[HSE06] Al2CO [R-3m, #166]: calculated bandgap = 1.76 eV
[HSE06] orthorhombic LaYbO3 [Pnma, #62]: calculated bandgap = 4.99 eV
[WC] La3LuO6 [P3m1, #156]: calculated bandgap = 3.71 eV
[r²SCAN] YCu3As2 [P-3m1, #164]: calculated bandgap = 0.00 eV
[HSE06] Bi3AsTe3S3 [P1, #1] (remark: without spin-orbit coupling): calculated bandgap = 0.79 eV
[MS1] ordered Sr0.5Ca0.5Mg3 [P4/mmm, #123]: calculated bandgap = 0.00 eV
[RS-DDH] RbPH [P1, #1], with the lattice vectors of CsPH: calculated bandgap = 3.72 eV
[HSE06] CdHfN2 [P3m1]: calculated bandgap = 2.16 eV
[HSE06] RbF [R3m, #160]: calculated bandgap = 7.40 eV [lab value: RbF (NaCl structure, Fm-3m): band gap = 10.3 eV]
[r²SCAN] Ta8NbW2 [C2/m, #12]: calculated bandgap = 0.00 eV
[HSE06] purple plague (AuAl2) [Fm-3m, #225], (311) surface, 12.7 Å thick: calculated bandgap = 0.00 eV [lab value: bulk AuAl2 (Fm-3m): band gap = 0 eV (a metal, no gap)]
[B1WC] Ba2LaTaO6 [R-3, #148], +2.4% (10-10) biaxial strain, out-of-plane dimension fixed: calculated bandgap = 4.84 eV